{"formula": "monoclinic MgAgInSi", "sg": "Cm", "xc": "MACE-MPA-0 (machine-learned potential)", "remark": "without LO-TO splitting", "highest zone-center phonon frequency [cm-1]": 202}
{"formula": "tetragonal RbMg4Sb3", "sg": "P4/mmm", "case": "under an applied pressure of 8 GPa", "xc": "PBEsol", "remark": "without LO-TO splitting", "highest zone-center phonon frequency [cm-1]": 310}
{"formula": "CH3Br", "sg": "Cmc21", "xc": "r2SCAN+D3(BJ)", "remark": "without LO-TO splitting", "highest zone-center phonon frequency [cm-1]": 3200}
{"formula": "double perovskite LiLa2ReO6", "xc": "r2SCAN", "remark": "without LO-TO splitting", "highest zone-center phonon frequency [cm-1]": 726}
{"formula": "monoclinic Sr2AuBiO6", "sg": "C2/m", "case": "(010) biaxial strain, ε = +0.8%", "xc": "r2SCAN", "remark": "without LO-TO splitting", "highest zone-center phonon frequency [cm-1]": 674}
{"formula": "hexagonal SrAu3Ga2", "sg": "P6/mmm", "xc": "AM05", "remark": "without LO-TO splitting", "highest zone-center phonon frequency [cm-1]": 216}
{"formula": "FeSi-type PdAl", "case": "under +0.75% shear between [110] and [001]", "xc": "r2SCAN", "remark": "without LO-TO splitting", "highest zone-center phonon frequency [cm-1]": 341}
{"formula": "orthorhombic CuBiTe3", "sg": "Cmc21", "xc": "MACE-MPA-0 (machine-learned potential)", "remark": "without LO-TO splitting", "highest zone-center phonon frequency [cm-1]": 162}
{"formula": "monoclinic Pb4STe3", "sg": "C2/m", "xc": "r2SCAN", "remark": "without LO-TO splitting", "highest zone-center phonon frequency [cm-1]": 155}
{"formula": "tetragonal CuScS2", "sg": "I-42d", "xc": "PBEsol", "remark": "without LO-TO splitting", "highest zone-center phonon frequency [cm-1]": 366}
{"formula": "tetragonal Mn2Bi", "sg": "P4/nmm", "xc": "HSE06", "remark": "not the ground state; doubtful; without LO-TO splitting", "highest zone-center phonon frequency [cm-1]": 187}
{"formula": "trigonal Pb3Mn5V2O16", "sg": "P-3m1", "xc": "r2SCAN+U", "remark": "has imaginary modes; without LO-TO splitting", "highest zone-center phonon frequency [cm-1]": 904}
{"formula": "orthorhombic W5Ru3", "sg": "Cmmm", "xc": "PET-OMat-S (machine-learned potential)", "remark": "without LO-TO splitting", "highest zone-center phonon frequency [cm-1]": 224}
{"formula": "ZrAl2Ge", "sg": "I4/mmm", "xc": "PET-OMAD-S (machine-learned potential)", "remark": "without LO-TO splitting", "highest zone-center phonon frequency [cm-1]": 314}
{"formula": "tetragonal CaMnRhP2", "sg": "I-4m2", "case": "uniaxially strained by -0.5% along [100]", "xc": "r2SCAN", "remark": "without LO-TO splitting", "highest zone-center phonon frequency [cm-1]": 394}
{"formula": "cubic TiRhCuPb", "sg": "F-43m", "xc": "HSE06", "remark": "without LO-TO splitting", "highest zone-center phonon frequency [cm-1]": 196}
{"formula": "CaYCuTe3", "sg": "P21/m", "xc": "r2SCAN+rVV10", "remark": "without LO-TO splitting", "highest zone-center phonon frequency [cm-1]": 192}
{"formula": "monoclinic Ag4CdSi2S7", "sg": "Cc", "xc": "r2SCAN", "remark": "without LO-TO splitting", "highest zone-center phonon frequency [cm-1]": 567}
{"formula": "triclinic Sm3AuO6", "sg": "P-1", "xc": "r2SCAN", "remark": "without LO-TO splitting", "highest zone-center phonon frequency [cm-1]": 638}
{"formula": "La2FeIr4Pb3", "sg": "P-4m2", "xc": "PET-OMat-S (machine-learned potential)", "remark": "without LO-TO splitting", "highest zone-center phonon frequency [cm-1]": 179}
{"formula": "cubic Co7Ni", "sg": "Fm-3m", "xc": "SevenNet-0 (machine-learned potential)", "remark": "without LO-TO splitting", "highest zone-center phonon frequency [cm-1]": 255}
{"formula": "cubic CoGaGe", "sg": "F-43m", "xc": "PBEsol", "remark": "without LO-TO splitting", "highest zone-center phonon frequency [cm-1]": 228}
{"formula": "VSi2", "sg": "Fddd", "xc": "r2SCAN", "remark": "without LO-TO splitting", "highest zone-center phonon frequency [cm-1]": 483}
{"formula": "triclinic C4H12F4O2S2Sn2", "sg": "P-1", "xc": "r2SCAN+D3(BJ)", "remark": "without LO-TO splitting", "highest zone-center phonon frequency [cm-1]": 3170}